* Fm-3m Al(110) on F-43m GaP(110): r2SCAN+rVV10 shortest distance across the interface 2.39 Å, interface dipole -1.01 eV
* Pb (100)/hexagonal BN (0001): r2SCAN+rVV10 shortest distance across the interface 3.65 Å, interface dipole 0.44 eV
* TaO₂ (110)/tetragonal GeO₂ (100): r2SCAN+rVV10 shortest distance across the interface 1.85 Å, interface dipole -1.05 eV
* Pnma PdSi(011) on I4/mmm Sr2TiO4(001): r2SCAN+rVV10 shortest distance across the interface 1.67 Å, interface dipole 3.42 eV
* MnPt (110)/RbDyS₂ (0001): r2SCAN+rVV10 shortest distance across the interface 3.78 Å, interface dipole 2.78 eV
* Fm-3m Pt(100) on Pm-3m CsPbBr3(100): r2SCAN+rVV10 shortest distance across the interface 2.48 Å, interface dipole 1.06 eV
* Al (111)/TlInS₂ (0001): r2SCAN+rVV10 shortest distance across the interface 2.89 Å, interface dipole 0.483 eV